Computed values

MgSnAsP in I2₁2₁2₁, No. 24, Sn vacancy (V_Sn) by r2SCAN+rVV10 with HSE06 band edges (remark: further charges may be stable) -> zero-phonon transition energy for electron capture by the q = +1 defect 1.37 eV, structural relaxation energy after a defect of charge +1 captures an electron 0.46 eV, avg. phonon energy (e⁻ capture at q = +1) 20 meV, lower bound on the electron–phonon coupling strength (Huang–Rhys S) for electron capture at defect charge +1 23.4, classical barrier height Eb for radiationless electron capture at defect charge +1 0.44 eV, emission peak energy for radiative electron capture in charge state +1 0.90 eV
TaRuSi in Pnma, No. 62 by r2SCAN -> mean atomic volume 14.6 Å³/atom
K₄TiO₄ in P1̄, No. 2 by r2SCAN -> 3p-projected electron count per K site in the occupied bands 6.0, mean energy of the filled potassium 3p states measured from the valence band edge -12.29 eV, 3d-projected electron count per Ti site in the occupied bands 2.1, mean energy of the filled titanium 3d states measured from the valence band edge -1.63 eV, 2p-projected electron count per O site in the occupied bands 5.1, mean energy of the filled oxygen 2p states measured from the valence band edge -1.01 eV
InGaMgO4 in R3m, +1.6% biaxial strain in the (0001) plane by PBEsol (remark: doubtful) -> orientationally averaged effective hole mass (harmonic average) 2.351 m_e
HfI₄ in C2/c, No. 15, Se-on-I substitution (Se_I), 8f site at (0.06, 0.12, 0.62) by r2SCAN+rVV10 with HSE06 band edges -> zero-phonon transition energy for electron capture by the q = 0 defect 2.04 eV, structural relaxation energy after a defect of charge 0 captures an electron 0.72 eV, avg. phonon energy (e⁻ capture at q = 0) 16 meV, lower bound on the electron–phonon coupling strength (Huang–Rhys S) for electron capture at defect charge 0 44.7, classical barrier height Eb for radiationless electron capture at defect charge 0 0.61 eV, emission peak energy for radiative electron capture in charge state 0 1.32 eV
SbTeSe(100) surface in C2/m, No. 12, Te termination above Se by r2SCAN+rVV10 -> outward shift δz of outer Te atoms with respect to mid-slab -0.46 Å
SrS (100) grown on SrCuAs (101̄0) by r2SCAN+rVV10 -> W_sep 0.846 J m⁻², shortest nearest-neighbour distance across the interface 2.21 Å, interface dipole (ID) -0.973 eV
CaY₂InC in P4/mmm, No. 123 by SevenNet-0 (machine-learned potential) -> lowest optical-branch frequency at the BZ center (negative for an imaginary mode) 68.39 cm^-1
Be on CdSe(000-1) by r2SCAN with HSE06 band edges (remark: this method failed a lab check: a barrier's change between two contacts on one III–V crystal; this method failed a lab check: a barrier's change between two nitrides or other such compounds on Si or Ge) -> electron Schottky barrier -0.189 eV, hole Schottky barrier 1.60 eV
cubic SrCl₂, -1.6% [110] uniaxial strain by rVV10 -> elastic strain energy 0.702 meV atom⁻¹, σ_uniaxial (tensile > 0) -0.491 GPa
Zr₆MnRu₃Al₂O₂(112̄0) surface in R3̄m, No. 166 by r2SCAN -> specific surface energy 1.95 J m⁻²
TiNb₅C₄ in C2/m, No. 12 by PBEsol+DMFT at 600 K with a fixed double counting -> magnetic-ion share of the DMFT DOS at the gap edge where that share is smaller (0 if gapless or if a wide band sets the gap) 0.00 %